[r2SCAN] CdZnO2 in Pmn21: Tr(ε∞)/3 = 6.35